DFT results

Calculations on L10 TiGa with r2SCAN+rVV10 yield a volume of 15.3 Å³/atom.